First-principles data

InGaAsSb (#25) | PBE | unit cell volume 118.9 Å³ | number of atoms in the cell 4
indium aluminum antimonide In₅AlSb₆ (#156) | r2SCAN+rVV10 | conventional cell volume 404.3 Å³ | number of formula units Z 1
γ-P₃N₅ (#44) | PBE+D4 | volume of the unit cell 147.7 Å³ | number of formula units Z 2
B2 RhSc | vdW-DF3-opt2 | volume of the conventional unit cell (Z = 1) 32.78 Å³
lutetium yttrium oxide Lu₅YO₉ (#157) | HSE06 | unit cell volume 193.5 Å³ | number of atoms in the cell 15
IrCu4Ag (P3m1) | r2SCAN | unit cell volume 78.65 Å³ | number of atoms in the cell 6
Cs₃SbS₃ (#198) | HSEsol | unit-cell volume 1065 Å³ | number of atoms in the cell 28
MgCdSTe (#25) | r2SCAN | unit cell volume 115.4 Å³ | number of formula units Z 1 | volume per atom 28.84 Å³